First-principles data

Formula, Space group, Functional, Result
Nb2Co3Ni3, Pmmm, DFT (r2SCAN), mean Bader charge (Nb) 1.23 e; mean Bader charge (Co) -0.38 e; mean Bader charge (Ni) -0.44 e
ordered RuI1.5Br1.5, "Pm, monoclinic", r2SCAN+rVV10, mean Bader charge (Ru) 0.64 e; mean Bader charge (I) -0.12 e; mean Bader charge (Br) -0.31 e
Mn3RhSe6, "R3, rhombohedral", DFT (r2SCAN), mean Bader charge (Mn) 1.18 e; mean Bader charge (Rh) 0.38 e; mean Bader charge (Se) -0.65 e
Zr2TiRu5B2, "P4/mbm, tetragonal", DFT (r2SCAN), mean Bader charge (Zr) 1.69 e; mean Bader charge (Ti) 1.41 e; mean Bader charge (Ru) -0.82 e; mean Bader charge (B) -0.35 e
Y3RhSi3, "C2/m, monoclinic", DFT (r2SCAN), mean Bader charge (Y) 1.57 e; mean Bader charge (Rh) -1.26 e; mean Bader charge (Si) -1.15 e
Na3Ni(AsO4)(CO3), "P21/m, monoclinic", r2SCAN+U, mean Bader charge (Na) 0.89 e; mean Bader charge (Ni) 1.38 e; mean Bader charge (C) 2.34 e; mean Bader charge (As) 2.80 e; mean Bader charge (O) -1.31 e
CeNbO4Cl, "C2/m, monoclinic", DFT (r2SCAN), mean Bader charge (Ce) 2.45 e; mean Bader charge (Nb) 2.76 e; mean Bader charge (O) -1.14 e; mean Bader charge (Cl) -0.65 e
HfIrZn, "Cmcm, orthorhombic", DFT (r2SCAN), mean Bader charge (Hf) 1.77 e; mean Bader charge (Ir) -1.91 e; mean Bader charge (Zn) 0.14 e
CeScNi2Ge2, "P-3m1, trigonal", DFT (r2SCAN), mean Bader charge (Ce) 1.52 e; mean Bader charge (Sc) 1.55 e; mean Bader charge (Ni) -0.64 e; mean Bader charge (Ge) -0.89 e
LaMg4Rh, "Pmma, orthorhombic", DFT (r2SCAN), mean Bader charge (La) 1.06 e; mean Bader charge (Mg) 0.80 e; mean Bader charge (Rh) -4.26 e